Simulation summary

| Formula | Space group | Functional | Remark | Result |
|---|---|---|---|---|
| AgBO2 | I-42d | r2SCAN + SOC | - | σa/τ (undoped, 900 K) 0.00057 ×10¹⁸ per Ω m s; intrinsic c-axis conductivity normalised by the relaxation time τ at 900 K 0.00049 ×10¹⁸ per Ω m s |
| BiSbS3 | Pnma | r2SCAN + SOC | The undoped crystal's own electrons and holes change the coefficient by 10 μV/K or more up to 10¹⁸ per cm³ at 900 K, and the second set's often at heavier doping and lower temperature too. Those values hang on the gap, and on giving electrons and holes the same relaxation time. r2SCAN usually makes a gap too narrow. HSE06 gives these bands a gap of 1.39 eV | ratio of electrical conductivity to relaxation time at 600 K without doping 0.00034 ×10¹⁸ per Ω m s; ratio of electrical conductivity to relaxation time at 900 K without doping 0.018 ×10¹⁸ per Ω m s |
| Zn4InAs3 | R-3m | HSE06 + SOC | - | σa/τ (undoped, 300 K) 68 ×10¹⁸ per Ω m s; σa/τ (undoped, 600 K) 70 ×10¹⁸ per Ω m s; σa/τ (undoped, 900 K) 72 ×10¹⁸ per Ω m s; intrinsic c-axis conductivity normalised by the relaxation time τ at room temperature 160 ×10¹⁸ per Ω m s; intrinsic c-axis conductivity normalised by the relaxation time τ at 600 K 160 ×10¹⁸ per Ω m s; intrinsic c-axis conductivity normalised by the relaxation time τ at 900 K 160 ×10¹⁸ per Ω m s |
| magnesium cadmium oxide (MgCd3O4) | Cmmm | r2SCAN + SOC | The undoped crystal's own electrons and holes change the coefficient by 10 μV/K or more up to 10¹⁸ per cm³ at 600 K and up to 10¹⁹ at 900 K, and the second set's often at heavier doping and lower temperature too. Those values, of which some even have their sign reversed, hang on the gap, and on giving electrons and holes the same relaxation time. r2SCAN usually makes a gap too narrow. HSE06 gives these bands a gap of 1.33 eV | intrinsic c-axis conductivity normalised by the relaxation time τ at room temperature 0.00013 ×10¹⁸ per Ω m s; intrinsic c-axis conductivity normalised by the relaxation time τ at 600 K 0.062 ×10¹⁸ per Ω m s; intrinsic c-axis conductivity normalised by the relaxation time τ at 900 K 0.59 ×10¹⁸ per Ω m s |
| alpha-tin selenide | - | r2SCAN + SOC | The undoped crystal's own electrons and holes change the coefficient by 10 μV/K or more up to 10¹⁸ per cm³ at 900 K, and the second set's often at heavier doping and lower temperature too. Those values hang on the gap, and on giving electrons and holes the same relaxation time. r2SCAN usually makes a gap too narrow. HSE06 gives these bands a gap of 1.01 eV | ratio of electrical conductivity to relaxation time at 600 K without doping 0.0019 ×10¹⁸ per Ω m s; ratio of electrical conductivity to relaxation time at 900 K without doping 0.062 ×10¹⁸ per Ω m s |
| bismuthinite (bismuth sulfide) | - | r2SCAN + SOC | The undoped crystal's own electrons and holes change the coefficient by 10 μV/K or more up to 10¹⁸ per cm³ at 900 K, and the second set's often at heavier doping and lower temperature too. Those values hang on the gap, and on giving electrons and holes the same relaxation time. r2SCAN usually makes a gap too narrow | ratio of electrical conductivity to relaxation time at 600 K without doping 0.00012 ×10¹⁸ per Ω m s; ratio of electrical conductivity to relaxation time at 900 K without doping 0.0083 ×10¹⁸ per Ω m s |
| wurtzite-stannite Ag2HgSnSe4 | - | r2SCAN + SOC | The undoped crystal's own electrons and holes change the coefficient by 10 μV/K or more up to 10¹⁹ per cm³ at 300 K, up to 10²⁰ at 600 K and up to 10²⁰ at 900 K, and the second set's often at heavier doping and lower temperature too. Those values, of which some even have their sign reversed, hang on the gap, and on giving electrons and holes the same relaxation time. r2SCAN usually makes a gap too narrow. HSE06 gives these bands a gap of 0.41 eV | intrinsic c-axis conductivity normalised by the relaxation time τ at room temperature 0.50 ×10¹⁸ per Ω m s; intrinsic c-axis conductivity normalised by the relaxation time τ at 600 K 1.5 ×10¹⁸ per Ω m s; intrinsic c-axis conductivity normalised by the relaxation time τ at 900 K 2.7 ×10¹⁸ per Ω m s |
| AgInS2 (silver indium sulfide) | R-3m | r2SCAN + SOC | The undoped crystal's own electrons and holes change the coefficient by 10 μV/K or more up to 10¹⁹ per cm³ at 600 K and up to 10²⁰ at 900 K, and the second set's often at heavier doping and lower temperature too. Those values, of which some even have their sign reversed, hang on the gap, and on giving electrons and holes the same relaxation time. r2SCAN usually makes a gap too narrow. HSE06 gives these bands a gap of 0.90 eV | σa/τ (undoped, 300 K) 0.0054 ×10¹⁸ per Ω m s; σa/τ (undoped, 600 K) 0.59 ×10¹⁸ per Ω m s; σa/τ (undoped, 900 K) 3.4 ×10¹⁸ per Ω m s; intrinsic c-axis conductivity normalised by the relaxation time τ at room temperature 0.0059 ×10¹⁸ per Ω m s; intrinsic c-axis conductivity normalised by the relaxation time τ at 600 K 0.64 ×10¹⁸ per Ω m s; intrinsic c-axis conductivity normalised by the relaxation time τ at 900 K 3.6 ×10¹⁸ per Ω m s |
| MgZn2N2 | P-3m1 | HSE06 + SOC | - | σa/τ (undoped, 900 K) 0.00084 ×10¹⁸ per Ω m s; intrinsic c-axis conductivity normalised by the relaxation time τ at 900 K 0.0010 ×10¹⁸ per Ω m s |
| zirconium rhodium boride (ZrRh3B) | Pm-3m | HSE06 + SOC | - | ratio of electrical conductivity to relaxation time at room temperature without doping 17 ×10¹⁸ per Ω m s; ratio of electrical conductivity to relaxation time at 600 K without doping 18 ×10¹⁸ per Ω m s; ratio of electrical conductivity to relaxation time at 900 K without doping 20 ×10¹⁸ per Ω m s |
| InSbSe3 | Cmc2_1 | HSE06 + SOC | - | ratio of electrical conductivity to relaxation time at room temperature without doping 1.3e-05 ×10¹⁸ per Ω m s; ratio of electrical conductivity to relaxation time at 600 K without doping 0.012 ×10¹⁸ per Ω m s; ratio of electrical conductivity to relaxation time at 900 K without doping 0.16 ×10¹⁸ per Ω m s |
| Ba2NCl | R-3m | r2SCAN + SOC | The undoped crystal's own electrons and holes change the coefficient by 10 μV/K or more up to 10¹⁸ per cm³ at 900 K, and the second set's often at heavier doping and lower temperature too. Those values hang on the gap, and on giving electrons and holes the same relaxation time. r2SCAN usually makes a gap too narrow. HSE06 gives these bands a gap of 1.88 eV | σa/τ (undoped, 600 K) 0.00019 ×10¹⁸ per Ω m s; σa/τ (undoped, 900 K) 0.017 ×10¹⁸ per Ω m s; intrinsic c-axis conductivity normalised by the relaxation time τ at 600 K 0.00015 ×10¹⁸ per Ω m s; intrinsic c-axis conductivity normalised by the relaxation time τ at 900 K 0.013 ×10¹⁸ per Ω m s |